DFT results

We ran r2SCAN meta-GGA on Ti2In2N (R-3m) and found that its E_hull is 35 meV/atom, its atomisation energy per atom is 4.72 eV atom⁻¹, its electronic DOS g(E_F) is 0.56 per eV per atom, its bare Sommerfeld coefficient is 6.65 mJ/(mol K²) and its calculated density is 6.84 g/cm^3.

We ran r2SCAN meta-GGA on L12 Pd3Au (Pm-3m) and found that its E_hull is 0.0 meV/atom, its atomisation energy per atom is 3.99 eV atom⁻¹, its electronic DOS g(E_F) is 1.03 per eV per atom, its bare Sommerfeld coefficient is 9.76 mJ/(mol K²), its calculated density is 13.76 g/cm^3 and its spin-orbit-corrected formation energy per atom is -0.064 eV atom⁻¹.